Computed values

compound & symmetry & functional & result \\
\hline
Ca2La3Rh2 & C2/m & DFT-r2SCAN & distance to the convex hull 30 meV atom⁻¹; energy of cohesion 4.30 eV atom⁻¹; total density of states (TDOS) at EF 0.63 per eV per atom; band value of the electronic specific heat coefficient 10.36 mJ/(mol K²); volumetric mass density 5.47 g/cm3 \\
NaYbSe2 & P6_3/mmc & r²SCAN+rVV10 & distance to the convex hull 32 meV atom⁻¹; energy of cohesion 3.95 eV atom⁻¹; total density of states (TDOS) at EF 0.67 per eV per atom; band value of the electronic specific heat coefficient 6.28 mJ/(mol K²); volumetric mass density 5.89 g/cm3; SOC-corrected formation energy -1.770 eV atom⁻¹ \\